First-principles data

compound  space group  system  theory  remark  result
CFN  I4mm, tetragonal  P = 4 GPa  PET-OMAD-S+D3(BJ) (machine-learned potential)  -  cell volume per atom 13 A^3/atom
PdSO4  P42/m  -  r2SCAN  -  distance to the convex hull 0.0 meV/atom; cohesive energy E_c 4.14 eV per atom; density 4.09 g/cc
Mg₆GeO₈  Fm-3m, cubic  conduction electrons  r2SCAN+SOC  -  thermoelectric power (TEP) at 300 K with doping of 1e+18 per cubic centimetre -368 μV K⁻¹; thermoelectric power (TEP) at 300 K with doping of 1e+19 per cubic centimetre -181 μV K⁻¹; thermoelectric power (TEP) at 300 K with doping of 1e+20 per cubic centimetre -53 μV K⁻¹
tantalum tetratelluride (TaTe₄)  P4/ncc, tetragonal  -  r2SCAN+rVV10  -  average atomic basin volume of tantalum from Bader analysis 15.1 Å³; average atomic basin volume of tellurium from Bader analysis 33.2 Å³
ordered AgIn₀.₅Al₀.₅O₂  P-3m1, trigonal  hole-type charge carriers  r2SCAN+SOC  The undoped crystal's own electrons and holes change the coefficient by 10 μV/K or more up to 10¹⁸ per cm³ at 900 K, and the second set's often at heavier doping and lower temperature too. Those values hang on the gap, and on giving electrons and holes the same relaxation time. r2SCAN usually makes a gap too narrow. HSE06 gives these bands a gap of 2.03 eV  max. power factor/τ (T = 300 K) 48 ×10¹⁰ W/(m K² s); max. power factor/τ (T = 600 K) 76 ×10¹⁰ W/(m K² s); max. power factor/τ (T = 900 K) 96 ×10¹⁰ W/(m K² s)
Sr₄Nb₂O₉  C2/c, monoclinic  -  r2SCAN shifted to the HSE06 gap  -  n (λ = 589 nm, E at 15° to a) 2.05; b-axis refractive index at 589 nm 2.06; index of refraction at 589 nm for light polarized 35° from the c-axis 2.06
SnO(001) [P4/nmm]/CuAlTe₂(001) [I-42d] interface  -  -  r2SCAN+rVV10 with HSE06 band edges  -  valence-band edge of SnO above that of CuAlTe₂ 1.05 eV; conduction-band edge of SnO above that of CuAlTe₂ -0.82 eV
NaCrV₂O₇  C2, monoclinic  -  r2SCAN+U  -  computed VBM–CBM gap 2.2 eV
Ga₂O₃(0001) [R-3c]/SnSb₂Te₄(0001) [R-3m] interface  -  -  r2SCAN+rVV10 with HSE06 band edges  -  valence-band edge of Ga₂O₃ above that of SnSb₂Te₄ -2.11 eV; conduction-band edge of Ga₂O₃ above that of SnSb₂Te₄ 2.30 eV
rhombohedral boron carbide  R-3m, rhombohedral  hole-type charge carriers  HSE06+SOC  -  max. power factor/τ (T = 300 K) 35 ×10¹⁰ W/(m K² s); max. power factor/τ (T = 600 K) 66 ×10¹⁰ W/(m K² s); max. power factor/τ (T = 900 K) 95 ×10¹⁰ W/(m K² s)
chalcopyrite copper gallium telluride  I-42d, tetragonal  -  PET-OMat-S+D3(BJ) (machine-learned potential)  -  minimum optical phonon frequency ω_min at the Γ point (imaginary modes negative) 52.02 cm⁻¹
CrO(PO₄)  Cc, monoclinic  -  r2SCAN+U  -  n(Cr 3d) per atom summed over filled states 3.9; occupied Cr 3d band centre relative to the VBM -4.13 eV; n(P 3p) per atom summed over filled states 1.0; occupied P 3p band centre relative to the VBM -5.57 eV; n(O 2p) per atom summed over filled states 4.8; occupied O 2p band centre relative to the VBM -3.38 eV